Computed values

zinc molybdate (ZnMoO4) (C2/m)
functional: MPB, on r2SCAN with the gap of HSE06
minimum center-to-center spacing of two waveguides at a wavelength of 450 nm: 736 nm